Computed values

PBE+D3(BJ) predicts that InCuGeSe4 [I-4, No. 82] (ε_biax = +1% in the (001) plane) has an energy difference ΔE with respect to the unstrained lattice of 0.572 meV per atom and a half-trace of the in-plane stress tensor (compression negative) of 0.359 GPa.
r2SCAN predicts that Pd2GdS [Cmcm, No. 63] has a net magnetization of 0.0 Bohr magnetons per atom.
r2SCAN gives Sc3AsS2 [Immm, No. 71] a r2SCAN plasma frequency of 5.30 eV, a r2SCAN square-wire resistivity ρ (w = 8 nm, T = 300 K) of 31.3 μΩ-cm, a phonon contribution to the resistivity at 77 K (Ziman formula, r2SCAN meta-GGA) of 2.86 μΩ-cm, a temperature coefficient of the phonon-limited resistivity at room temperature in r2SCAN of 0.376 % per K, a Drude relaxation time at room temperature (r2SCAN) of 7.5 fs and a ratio of the largest to the smallest principal resistivity calculated with r2SCAN of 1.09.
r2SCAN predicts that VTl3O4 [Pmc2_1, No. 26] (nonmagnetic calculation) has a density of 7.67 g cm⁻³ and a cohesive energy of 4.44 eV/atom.
r2SCAN predicts that ZnLa [Pm-3m, No. 221] (at 4 GPa) has a near-Fermi-level density of states (DOS, window half-width ≈ 0.2 eV) of 0.932 states/eV per atom and an average band velocity magnitude at E_F of 4.548 10⁵ m/s.
VASP (PBEsol with hybrid band edges) predicts that CuInSe2 with 10^17.2 zinc dopant atoms per cubic centimetre, synthesized at 600 °C with the anion share set to 1 and the copper share to 0.8 (remark: in holes, at the solubility limit) has a log10 of the doping limit in cm⁻³ of 5.462.
HSE06 gives Fe3BO6 [Pnma] a formation energy of -2.0 eV/atom.
PET-MAD-S 1.6 (machine-learned potential) gives In2Na [P6_3/mmc, No. 194] a frequency of the lowest Γ-point optical mode (negative values denote imaginary frequencies) of 53.12 1/cm.
r2SCAN predicts that ScYbS2 [R-3m, No. 166] has a shear modulus of elasticity of 63.2 GPa and a Young's modulus E of 153 GPa.
r2SCAN+rVV10 predicts that ZrScPCl2 [P3m1, No. 156] has a volume per atom of 21 Å^3/atom.
r2SCAN predicts that Fe2CuNa2O6 [P1, No. 1] has a theoretical direct band gap of 0.25 eV.
r2SCAN+rVV10 predicts that RbLiSc2S4 [R-3m] has a volume per atom of 21 Å^3/atom.
r2SCAN gives MoC [P6_3/mmc, No. 194] a near-Fermi-level density of states (DOS, window half-width ≈ 0.4 eV) of 0.356 states/eV per atom.
r2SCAN+D4 predicts that P2O2F4 [P1] has a density of 2.37 g cm⁻³ and a decomposition energy ΔE_d (compound minus competing phases) of 46 meV per atom.
HSE (33% exact exchange) defect energies in mass action gives GaSb with 10^19.18 beryllium dopant atoms per cubic centimetre, synthesized at 400 °C with the anion share set to 0.65 a log₁₀ of the free-hole density n_h in cm⁻³ of 19.18, a log10 of the compensating charge concentration in cm⁻³ of 12.08 and a supersaturation (μ − μ_sat) of -0.101 eV.
r2SCAN predicts that Re3UB2 [P6/mmm, No. 191] has a density of 16.63 g cm⁻³, a decomposition energy ΔE_d (compound minus competing phases) of 105 meV per atom, a cohesive energy of 6.97 eV/atom and a total density of states (TDOS) at E_F of 0.76 per eV per atom.
PBEsol predicts that WTaTiC3 [I4mm, No. 107] has a ρ_0λ within the basal plane of 7.421 10⁻¹⁶ Ω m², a (ρλ)_c of 20.44 10⁻¹⁶ Ω m², a Voigt-Reuss-Hill Poisson ratio ν_VRH of 0.230, a longitudinal wave velocity of the polycrystalline aggregate of 7.208 km s⁻¹, a shear sound speed (polycrystalline) of 4.267 km s⁻¹ and a Debye temperature (elastic) of 645.4 K.
anisotropic Eliashberg theory in PBEsol predicts that Lu2IrPd [Fm-3m] has a superconducting transition temperature from anisotropic Eliashberg theory of 0.0 K.
BEEF-vdW predicts that ZnAuCa [Pnma, No. 62] has a volume per atom of 23 Å^3/atom.
r2SCAN+SOC gives HfWRuC [P-6m2] a near-Fermi-level density of states (DOS, window half-width ≈ 0.2 eV) of 0.444 states/eV per atom.
PBEsol gives In4P3As [I-42m, No. 121] a density of 4.992 g cm⁻³, an average nearest-neighbor distance of 2.557 Å, a cell length a of 5.931 Å, a unit cell dimension c of 11.86 Å and an avg. NN distance at the As site (4 neighbors) of 2.620 Å.
r2SCAN+U predicts that W2RbI2Br5 [Fdd2, No. 43] has a formation energy of -0.8 eV/atom.
PBE predicts that Na4VO4Cl [P-1] has a formation energy of -2.1 eV/atom.
r2SCAN+rVV10 gives In5Sn2 [R-3m] a formation energy of 0.1 eV/atom.